{"compound": "Cu₃Sr₂O₅", "space_group": "Immm", "method": "r²SCAN", "longest distance from O to its first shell of neighbours [Å]": 2.134}
{"compound": "titanium dioxide(B)", "space_group": "C2/m", "system": "-0.5% [100] uniaxial strain", "method": "r²SCAN", "longest distance from O to its first shell of neighbours [Å]": 2.129, "mean transverse strain [%]": 0.157}